Rb2AuBr (Cmcm) by HSE06 => unit-cell volume (16 atoms) 652.0 Å³
CsMgAs (C2/m) by r2SCAN => unit-cell volume (12 atoms) 415.5 Å³, volume per atom 34.62 Å³
Sc3CuGa5 (P-62m) by r2SCAN => unit-cell volume (Z = 1) 152.9 Å³, volume per atom 16.99 Å³
Ba2RuTaO6 (Fm-3m) by LDA => unit-cell volume 509.3 Å³, number of formula units Z 4, volume per atom 12.73 Å³
double perovskite Cs2NaYBr6 by r²SCAN+rVV10 => unit-cell volume (40 atoms) 1408 Å³, volume per atom 35.21 Å³
Mo6Fe4Co2B (Fd-3m) by PBE => unit-cell volume 1298 Å³, number of formula units Z 8
rock salt YO by r²SCAN+rVV10 => unit-cell volume 109.4 Å³, number of atoms in the cell 8
HfSnS4 (R-3m) by PBEsol => unit-cell volume (hexagonal axes) 381.4 Å³, number of atoms in the cell 18
KAuS (Pnma) by HSE06 => unit-cell volume (12 atoms) 390.9 Å³
HfZr2MoO8 (P-4m2) by PET-OMat-S (machine-learned potential) => unit-cell volume (Z = 1) 133.4 Å³
PdCd (Pnma) by PBEsol => unit-cell volume (8 atoms) 132.5 Å³
HfVTiN3 (P3m1) by PET-OMat-S (machine-learned potential) => unit-cell volume 60.73 Å³, number of atoms in the cell 6
Ba4Sb2S9 (I-4) by r²SCAN+rVV10 => unit-cell volume (30 atoms) 978.6 Å³
YbNiCu4 (F-43m) by r2SCAN => unit-cell volume (Z = 4) 328.6 Å³
ScAlF6 (R-3) by r²SCAN+rVV10 => unit-cell volume (hexagonal axes, Z = 3) 292.8 Å³, volume per atom 12.20 Å³
Au2ZnGeS4 (I-42m) by PET-MAD-S 1.6 (machine-learned potential) => unit-cell volume (16 atoms) 335.7 Å³, volume per atom 20.98 Å³
NaAg3ZrSe4 (P-43m) by r2SCAN => unit-cell volume 251.8 Å³, number of atoms in the cell 9
NiAl (R-3m) by MEAM (force field) => unit-cell volume (hexagonal axes) 77.09 Å³, number of formula units Z 3
MgMn2Ir4Zn (P4/mmm) by r2SCAN => unit-cell volume 110.7 Å³, number of atoms in the cell 8, volume per atom 13.84 Å³
Mo4MgGeC2 (P-6m2) by r2SCAN => unit-cell volume (Z = 1) 110.7 Å³
ZnHf4N3 (P63/mmc) by r²SCANh => unit-cell volume (16 atoms) 216.3 Å³
IrSi (P63/mmc) by PET-MAD-S 1.6 (machine-learned potential) => unit-cell volume (4 atoms) 59.96 Å³
Y2InSc3O6 (C2/m) by HISS => unit-cell volume 385.9 Å³, number of atoms in the cell 24
NaCuZrO3 (Cmcm) by SevenNet-0 (machine-learned potential) => unit-cell volume (24 atoms) 351.6 Å³